TlSbH₂F₈ (C2/m), antimony-121 Mössbauer spectra by r2SCAN+rVV10 → isomer shift (IS) at the Sb site relative to InSb 9.90 mm/s, Mössbauer quadrupole coupling of antimony 1.26 mm/s, electric field gradient (EFG) V_zz at antimony nuclei -2.88 ×10²¹ V/m², EFG asymmetry parameter η at the Sb site 0.28
CuBi₂SbSe₅ (Cmc2₁), antimony-121 Mössbauer spectra by r2SCAN+rVV10 → isomer shift (IS) at the Sb site relative to InSb -6.21 mm/s, Mössbauer quadrupole coupling of antimony 4.09 mm/s, electric field gradient (EFG) V_zz at antimony nuclei -9.32 ×10²¹ V/m², EFG asymmetry parameter η at the Sb site 0.10
Ti₃Hf₂Sb₂ (C2/m), antimony-121 Mössbauer spectra by r²SCAN → isomer shift (IS) at the Sb site relative to InSb 2.14 mm/s, Mössbauer quadrupole coupling of antimony -3.73 mm/s, electric field gradient (EFG) V_zz at antimony nuclei 8.50 ×10²¹ V/m², EFG asymmetry parameter η at the Sb site 0.38
CaSbSe₂F (P4/nmm), antimony-121 Mössbauer spectra by r2SCAN+rVV10 → isomer shift (IS) at the Sb site relative to InSb -5.61 mm/s, Mössbauer quadrupole coupling of antimony 6.00 mm/s, electric field gradient (EFG) V_zz at antimony nuclei -13.7 ×10²¹ V/m², EFG asymmetry parameter η at the Sb site 0.00